r2SCAN meta-GGA predicts that a-(SrO)0.553(SiO2)0.383(Y2O3)0.064 (remark: a learned potential made the glass) has a formation energy of -3.248 eV/atom.
HSE06 hybrid DFT gives Ca2BiBr (space group R-3m) (on the lattice of Ca2BiI) a calculated band gap of 1.17 eV.
r2SCAN meta-GGA predicts that RhIrPt (space group P4/nmm) has a mean interband ε2 from 800 to 2500 nm of 82.
phonons alone in r2SCAN, at 300 K gives Cu3SeS2 (space group Imm2, #44) (spin-orbit: if heavy) a phonon-limited resistivity at 300 K in r2SCAN, with any correction for spin-orbit coupling of 22.05 μΩ cm and a mean free path of electrons at 300 K in r2SCAN, with any correction for spin-orbit coupling of 4.8 nm.
r2SCAN meta-GGA gives YMo5 (space group C2/m) (remark: the magnetic order is undecided) a net moment of 0.01 μB per atom.
r2SCAN+U predicts that LiMnP3O9 (space group P212121, #19) has a shear modulus of 38.8 GPa, a Young's modulus of 99.9 GPa, a Poisson ratio of 0.29, a density of 3.09 g/cm³, a hydrostatic bulk modulus of 78.5 GPa and a universal anisotropy index of 0.43.
r2SCAN meta-GGA predicts that a neutral Mg vacancy in BiMg2VO6 (space group Cmcm) (Mg-rich) has a change of net moment of 0.0 μB.
r2SCAN meta-GGA predicts that Ta2NbAu6 (space group R-3m, #166) has a density of 17.61 g/cm³, a mean distance to the nearest neighbour of 2.702 Å, a lattice constant a of 8.056 Å, a lattice constant c of 8.239 Å, a mean distance from Nb to its 14 nearest neighbours of 2.976 Å and a mean distance from Ta to its 14 nearest neighbours of 2.978 Å.
HSE06 hybrid DFT gives AlWN3 (space group Ama2, #40) a calculated band gap of 2.54 eV.
r2SCAN+rVV10 gives LiAg5Br2Cl4 (space group Amm2, #38) an electron mass (along a) of 0.29 m_e, an electron mass (along b) of 0.34 m_e and an electron mass (along c) of 0.35 m_e.
r2SCAN meta-GGA gives PmZnSbO (space group P4/nmm, #129) a volume of 20.5 Å³ per atom.
HSE06 + spin-orbit coupling gives Ca2GeSe3 (space group Immm, #71) a undoped conductivity over relaxation time (a, 900 K) of 3.4e-05 ×10¹⁸ per Ω m s and a undoped conductivity over relaxation time (b, 900 K) of 0.0010 ×10¹⁸ per Ω m s.
r2SCAN + spin-orbit coupling predicts that electrons in K2MgB4N4H20 (space group I41/a) has a Seebeck coefficient at 300 K (doping 1e+18 per cm³) of -500 μV/K, a Seebeck coefficient at 300 K (doping 1e+19 per cm³) of -304 μV/K, a Seebeck coefficient at 300 K (doping 1e+20 per cm³) of -129 μV/K and a Seebeck coefficient at 300 K (doping 1e+21 per cm³) of -27 μV/K.
r2SCAN+rVV10 predicts that Tl5NpS4 (space group C2/m) has an electrons per atom (filled shells, Tl 6s) of 1.7, a band centre from the Fermi level (filled shells, Tl 6s) of -5.62 eV, an electrons per atom (filled shells, Tl 6p) of 1.1, an electrons per atom (filled shells, Np 6d) of 2.0, an electrons per atom (filled shells, Np 5f) of 4.2 and a band centre from the Fermi level (filled shells, Np 5f) of -0.70 eV.
r2SCAN meta-GGA gives Y2Co12B7 (space group P-6, #174) a magnetisation of 0.12 T and a spin polarisation at Fermi level of -31 %.
r2SCAN meta-GGA predicts that SrYIrO6 (space group P-31c, #163) has a volume of 15.1 Å³ per atom.
r2SCAN meta-GGA predicts that Ba2CrNbO6 (space group P63/mmc, #194) has a density of 6.37 g/cm³, an energy above competing phases of -64 meV/atom and a cohesive energy of 6.16 eV/atom.
HSE06 hybrid DFT gives Hf2V3Rh (space group R-3m, #166) a bulk modulus of 191 GPa.
r2SCAN meta-GGA predicts that Ca3RhGa3Ge2 (space group P-62m, #189) has a wavelength (dip in reflectance) of 390 nm and a reflectance (dip in reflectance) of 44 %.
r2SCAN meta-GGA predicts that a chemically disordered alloy of Co2Mn0.5Ta0.5Al (space group Fm-3m, #225) has a mean nearest neighbour distances (Co–Mn) of 2.51 Å and a mean nearest neighbour distances (Co–Ta) of 2.52 Å.
derived from Berry phases under strain for piezoelectricity (r2SCAN+U, with HSE06's ε∞) gives MgFeCr4O8 (space group F-43m, #216) a sensing figure of a clamped film of 3.0 GV/m.
r2SCAN+rVV10 gives La4BiSe3 (space group Pmmm, #47) a mean interband ε2 from 800 to 2500 nm of 6.3.
AM05 gives YZnIn2 (space group P4/mmm, #123) a volume of 21.7 Å³ per atom.
HSE06 hybrid DFT predicts that RbBrF2 (space group R-3m, #166) (-2.25% (0001) biaxial strain) has a calculated smallest direct gap of 4.588 eV, an energy relative to the unstrained cell of 1.542 meV/atom and a mean in-plane stress, positive in tension of -0.406 GPa.